DFT results

Hf2PdIn in P4/mmm, no. 123, same cell size and shape as Hf2CuIn; GGA-PBEsol; phonon resistivity ρph perpendicular to c at T = 300 K 30.58 uOhm cm; c-axis electron-phonon resistivity at 300 K 23.73 uOhm cm; electron-phonon coupling strength λ 0.472; electron mean free path λ (300 K) 4.768 nm